Calculated properties

- Cs₂CuCl₂F₄ [I4/mmm]: r²SCAN shifted to the HSE06 gap calculated absorption onset energy minus bandgap 0.90 eV, direct absorption onset at α = 10 μm⁻¹ 3.82 eV, direct contribution to the absorption coefficient at 589 nm 0.00 per μm, η_max of an ideal 0.5 μm thick solar cell (direct transitions only) 0.7 %
- CaCu3Ga4 [P4/mmm]: DFT (r2SCAN) abs(C_Q) for Ga 8.10 MHz, highest NQR transition frequency for Ga 4.45 MHz
- Ta₄Ir₅Zn [P4/mmm], neutral Vac_Zn, simulation box of 40 atoms: DFT (PBEsol) electronic DOS in a window of about ±0.4 eV centered on the Fermi energy 0.763 states/eV per atom
- melt-quenched amorphous Sb₄₄S₅₆ (at.%): r²SCAN+rVV10 (remark: a learned potential made the glass) harmonic vibrational heat capacity per unit mass at 500 K 0.340 J g⁻¹ K⁻¹, harmonic vibrational heat capacity per unit mass at 600 K 0.342 J g⁻¹ K⁻¹
- C12H10CuN2O8 [P-1]: r²SCAN+rVV10 energy above hull (E_hull) 168 meV atom⁻¹, cohesion energy 5.16 eV per atom, density 2.11 g/cm³
- HfGa₂Ge [I4/mmm]: DFT (r2SCAN) mean atomic volume 17.1 Å³/atom
- Ba2Mg(BO3)2 [R-3m], B vacancy: r²SCAN with HSE06 band edges (remark: further charges may be stable) emission bandwidth at room temperature for electron capture by a center of charge -2 0.61 eV
- TaNb2Si6 [C222]: DFT (r2SCAN) ε_1 at 633 nm 21, imaginary part of the relative permittivity at 633 nm 16
- Pt2Ag3Zn4 [C2/m]: DFT (r2SCAN) ε_1 at 633 nm -17, imaginary part of the relative permittivity at 633 nm 9.5
- CrNbTe₄ [P2/m]: r²SCAN+rVV10 product of resistivity and electron mean free path along the least favourable axis 567 ×10⁻¹⁶ Ω m²
- zinc-blende copper(I) chloride: DFT (r2SCAN) (remark: signs depend on the cell's orientation) piezoelectric charge constant (d14) 35.5 pC/N [lab value: piezoelectric coefficient d14 27.2 pC/N (zincblende)]
- La₂NiIrGa [P4/nmm]: DFT (r2SCAN) reflectance (λ = 450 nm) 49 %, reflectance (λ = 550 nm) 52 %, reflectance (λ = 633 nm) 56 %, reflectance (λ = 650 nm) 57 %
- BaRh2B2 [I4/mmm], holes: r²SCAN with spin–orbit coupling (remark: The undoped crystal's own electrons and holes change the coefficient by 10 μV/K or more up to 10²¹ per cm³ at 300 K, up to 10²¹ at 600 K and up to 10²¹ at 900 K, and the second set's often at heavier doping and lower temperature too. Those values hang on the overlap, and on giving electrons and holes the same relaxation time. r2SCAN can close a real gap) thermopower at 600 K for a doping level of 1e+18 cm⁻³ 18 μV K⁻¹, thermopower at 600 K for a doping level of 1e+19 cm⁻³ 18 μV K⁻¹, thermopower at 600 K for a doping level of 1e+20 cm⁻³ 18 μV K⁻¹, thermopower at 600 K for a doping level of 1e+21 cm⁻³ 19 μV K⁻¹
- Zr₂ON₂ [P1]: DFT (r2SCAN) mean atomic volume 13.1 Å³/atom
- Zr₆N₇Te₂ [P-3m1]: DFT (r2SCAN) magnetic moment per atom 0.00 μB per atom
- SrAlB₃O₇ [Cmme]: r²SCAN with spin–orbit coupling spin splitting of the valence band 0.00 meV, spin-splitting parameter α of the valence band 0.00 eV Å, spin splitting Δ_CB 0.00 meV, linear spin-splitting coefficient of the conduction band 0.00 eV Å